{"compound": "CoMnSe2", "space_group": "Pc", "method": "r²SCAN+rVV10", "volume of the unit cell (8 atoms) [Å³]": 176.2}